Simulation summary

When rock-salt lanthanum monosulphide (Fm-3m, cubic) is calculated with MACE-MPA-0 (machine-learned potential), the cell volume is 203.0 Å³ and the number of formula units Z is 4.

We ran r2SCAN+rVV10 on lithium hexafluorogermanate (P-31m, trigonal) and found that its cell volume (9 atoms) is 85.14 Å³ and its volume per atom is 9.460 Å³.

When BaPtTe (P63/mmc, hexagonal) is calculated with DFT (r2SCAN), the cell volume is 175.3 Å³ and the number of formula units Z is 2.

We ran r2SCAN+U on Ga3MoO6 (R-3, rhombohedral) and found that its cell volume (hexagonal axes, Z = 6) is 613.2 Å³ and its volume per atom is 10.22 Å³.

We ran DFT (r2SCAN) on Ba(NO3)Cl (Pnma, orthorhombic) and found that its cell volume is 395.8 Å³ and its number of atoms in the cell is 24.

When Pd9Ag2Au (P4/mmm) is calculated with DFT (r2SCAN), the cell volume is 185.9 Å³ and the number of formula units Z is 1.

We ran r2SCAN+rVV10 on ZrW2O7 (P21, monoclinic) and found that its cell volume is 955.2 Å³ and its number of atoms in the cell is 80.

When indium metal (R-3m, rhombohedral) is calculated with DFT (PBEsol), the cell volume (hexagonal axes) is 75.86 Å³ and the number of atoms in the cell is 3.

We ran DFT (r2SCAN) on Sr11Pb4Ti10O35 (P1, triclinic) and found that its cell volume (Z = 1) is 784.2 Å³.

We ran Stillinger-Weber (force field) on CdZn6Se2Te5 (R3m) and found that its cell volume (hexagonal axes, Z = 3) is 1150 Å³.

We ran DFT (r2SCAN) on Ca3AsClBr2 (P4/mmm, tetragonal) and found that its cell volume (Z = 1) is 202.6 Å³.

When GdZrO4 (P21/c) is calculated with DFT (r2SCAN), the cell volume is 310.6 Å³ and the number of atoms in the cell is 24.

We ran DFT (LDA) on hcp tantalum metal (P63/mmc, hexagonal) and found that its cell volume is 35.29 Å³, its number of atoms in the cell is 2 and its volume per atom is 17.64 Å³.

We ran PET-OMat-S (machine-learned potential) on IrRhNi2Al4 (R-3m, rhombohedral) and found that its cell volume (hexagonal axes, 24 atoms) is 311.8 Å³.

When MgBeSi2As4 (I-4) is calculated with r2SCAN-L, the cell volume (16 atoms) is 338.7 Å³.

When Ni4Mo11N16 (P3m1) is calculated with DFT (r2SCAN), the cell volume (Z = 1) is 306.9 Å³ and the volume per atom is 9.900 Å³.

We ran DFT (r2SCAN) on KGdPd6O8 (Pm-3) and found that its cell volume is 196.5 Å³ and its number of formula units Z is 1.

We ran DFT (PBE) on Ga2PAs (F-43m, cubic) and found that its cell volume is 1437 Å³ and its number of formula units Z is 16.

We ran hybrid DFT (HSE06) on Ti2RuCu (Fm-3m) and found that its cell volume is 229.5 Å³ and its number of atoms in the cell is 16.

We ran DFT (r2SCAN) on Cd5Te4S (R3m, rhombohedral) and found that its cell volume (hexagonal axes) is 993.6 Å³ and its number of formula units Z is 3.

We ran DFT (PBEsol) on Co2Ni2Ru (R-3m, rhombohedral) (remark: not the ground state) and found that its cell volume (hexagonal axes, 15 atoms) is 166.9 Å³.

We ran DFT (PBEsol) on Hf3Ru4Zn (R-3m, rhombohedral) and found that its cell volume (hexagonal axes) is 376.0 Å³, its number of atoms in the cell is 24 and its volume per atom is 15.67 Å³.

When PbCrF6 (R-3, rhombohedral) is calculated with PET-OMat-S (machine-learned potential), the cell volume (hexagonal axes) is 425.4 Å³, the number of atoms in the cell is 24 and the volume per atom is 17.73 Å³.

When Mn5Mo (C2/m, monoclinic) is calculated with PET-OMat-S (machine-learned potential), the cell volume is 143.5 Å³ and the number of formula units Z is 2.

We ran PET-OMat-S (machine-learned potential) on Ca3EuSn8 (P-3m1, trigonal) and found that its cell volume (12 atoms) is 369.1 Å³.

When BaSrCoNiO6 (F-43m) is calculated with hybrid DFT (HSE06) (remark: doubtful), the cell volume (40 atoms) is 454.8 Å³ and the volume per atom is 11.37 Å³.

We ran DFT (r2SCAN) on SrMgZnIn2 (I4mm, tetragonal) and found that its cell volume is 257.2 Å³, its number of formula units Z is 2 and its volume per atom is 25.72 Å³.

We ran PET-OMat-S (machine-learned potential) on Zn2SSe (P3m1) and found that its cell volume is 87.60 Å³, its number of formula units Z is 1 and its volume per atom is 21.90 Å³.

When CmO2 (Fm-3m) is calculated with DFT (r2SCAN), the cell volume (12 atoms) is 159.2 Å³ and the volume per atom is 13.27 Å³.

When Cs2TlInO4 (P2/m) is calculated with DFT (PBEsol), the cell volume is 138.3 Å³, the number of formula units Z is 1 and the volume per atom is 17.29 Å³.

When HgCdTe2 (Pmc21, orthorhombic) is calculated with DFT (LDA), the cell volume is 268.2 Å³, the number of formula units Z is 2 and the volume per atom is 33.52 Å³.

We ran r2SCAN+rVV10 on Al2SiO5 (Pnnm) and found that its cell volume (Z = 4) is 339.8 Å³.